GGA-PBEsol predicts that As₃GeNi₄Y₂ (P-4m2, no. 115) has a DOS within ~0.4 eV of EF of 0.485 states/eV per atom, a Hill shear modulus of 49.20 GPa, an aggregate Young's modulus Y (VRH) of 132.0 GPa, an elastic constant C11 of 188.7 GPa, an elastic constant C12 of 106.4 GPa and an elastic constant C13 of 115.4 GPa.
r²SCAN+D4 predicts that a neutral gold-site vacancy (V_Au) (site 2 of 3) in Au₅In (P2/m, no. 10) (supercell size: 36 atoms) has a DOS within ~0.4 eV of EF of 0.293 states/eV per atom.
r²SCAN+rVV10 predicts that CGaNbZr (P3m1, no. 156) has a DOS within ~0.4 eV of EF of 0.328 states/eV per atom.
r²SCAN gives Hf₃Te (P1, no. 1) a DOS within ~0.4 eV of EF of 0.602 states/eV per atom.
rMS-RPBEl predicts that Co₃Ni₆PdSn₂ (P-3m1, no. 164) has a DOS within ~0.4 eV of EF of 0.807 states/eV per atom, a spin polarisation of the electronic states near the Fermi level of -39.21 % and a largest atomic spin magnetic moment of 1.980 μB.
GGA-PBEsol gives a neutral Mg vacancy in CaMgZn2Al2 (P-3m1) (36-atom cell) a DOS within ~0.4 eV of EF of 0.423 states/eV per atom.
DFT-LDA gives I₂O (I4₁/amd, no. 141) (remark: doubtful) a DOS within ~0.4 eV of EF of 0.702 states/eV per atom.
optB86b-vdW predicts that NbS₂Se₂V (P-3m1, no. 164) (ferromagnetic) has a DOS within ~0.4 eV of EF of 0.621 states/eV per atom, a spin polarisation of the electronic states near the Fermi level of 10.68 % and a largest atomic spin magnetic moment of 0.756 μB.
GGA-PBEsol gives phosphorus replacing sulfur (P_S) in Nb₃S₆Ti (P6₃22, no. 182) (1 in every 24 substituted) a DOS within ~0.4 eV of EF of 0.331 states/eV per atom, a spin polarisation of the electronic states near the Fermi level of 54.93 %, a total spin magnetic moment of the cell of 3.06 μB and a largest atomic spin magnetic moment of 0.717 μB.
r²SCAN+D3(BJ) gives As₄S₃SiY₈ (R-3m, no. 166) a DOS within ~0.4 eV of EF of 0.221 states/eV per atom.
v2-sregTM gives AuCuIn₆La₆Pt₄ (P-62m, no. 189) a DOS within ~0.4 eV of EF of 0.596 states/eV per atom.
HSE gives cadmium replacing tin (Cd_Sn) (site 1 of 2) in FeMn₂Sn₃ (Cmmm, no. 65) (1 in every 18 substituted) a DOS within ~0.4 eV of EF of 0.338 states/eV per atom, a spin polarisation of the electronic states near the Fermi level of -2.27 %, a total spin magnetic moment of the cell of 61.52 μB and a largest atomic spin magnetic moment of 4.111 μB.